monoclinic Sc2Te2Se (Cc), +4.5% shear strain between [010] and [001]; HSE; lowest optical phonon at the zone centre (negative if imaginary) 59.65 cm⁻¹
cubic ZrRuRhGa (F-43m); BEEF-vdW; lowest optical phonon at the zone centre (negative if imaginary) 176.2 cm⁻¹
Au2AgIn (I4/mmm); PET-OMat-S (machine-learned potential); lowest optical phonon at the zone centre (negative if imaginary) 51.93 cm⁻¹
Cu2HgSnSTe3 (Cm); GGA-PBEsol; lowest optical phonon at the zone centre (negative if imaginary) 36.24 cm⁻¹
orthorhombic Ca3Ni2O5 (Immm); GGA-PBEsol (remark: doubtful); lowest optical phonon at the zone centre (negative if imaginary) -90.32 cm⁻¹
hexagonal ZnMg3 (P-6m2); GGA-PBEsol; lowest optical phonon at the zone centre (negative if imaginary) 85.36 cm⁻¹
monoclinic CsH2N (Cm), +2% biaxial strain in the (100) plane, other dimensions held; GGA-PBEsol; lowest optical phonon at the zone centre (negative if imaginary) 37.27 cm⁻¹; mean electronic relative permittivity 2.905; long-wavelength refractive index (mean over directions) 1.704
tetragonal RbScO2 (P4/nmm), at 3 GPa; r2SCAN+D3(BJ); lowest optical phonon at the zone centre (negative if imaginary) 75.78 cm⁻¹; mean electronic relative permittivity 3.180; long-wavelength refractive index (mean over directions) 1.783; birefringence (extraordinary less ordinary index) 0.066